First-principles data

BaMnO2Br [No. 63], at 300 K; r²SCAN+U; κ-weighted median phonon group velocity for transport along the least conductive direction 1.2 km/s; median phonon lifetime (heat-carrying modes, minimum-κ direction) 11 ps
ZnPtIrO6 [No. 163], at 300 K; DFT-r2SCAN; median heat-carrier speed in the most thermally conductive direction 2.1 km/s; median τph (heat carriers, highest-κ direction) 9.2 ps
Ca3AlP3 [No. 62], at 600 K; DFT-r2SCAN; κ-weighted median phonon group velocity for transport along the least conductive direction 1.9 km/s; median phonon lifetime (heat-carrying modes, minimum-κ direction) 3.3 ps
SrTiO3 (strontium titanate) [No. 11], at 600 K; DFT-r2SCAN; median heat-carrier speed in the most thermally conductive direction 2.8 km/s; median τph (heat carriers, highest-κ direction) 1.6 ps
RaFe2Se4 [No. 87], at 300 K; r²SCAN+rVV10; κ-weighted median phonon group velocity for transport along the least conductive direction 1.3 km/s; median phonon lifetime (heat-carrying modes, minimum-κ direction) 8.2 ps
BaAu2GeS4 [No. 23], at 600 K; r²SCAN+rVV10; κ-weighted median phonon group velocity for transport along the least conductive direction 0.98 km/s; median phonon lifetime (heat-carrying modes, minimum-κ direction) 7.1 ps
CoMn4O8 [No. 12], at 300 K; r²SCAN+U; median heat-carrier speed in the most thermally conductive direction 3.2 km/s; median τph (heat carriers, highest-κ direction) 5.2 ps
MnGeSe3 [No. 148], at 300 K; r²SCAN+rVV10; median heat-carrier speed in the most thermally conductive direction 1.8 km/s; median τph (heat carriers, highest-κ direction) 15 ps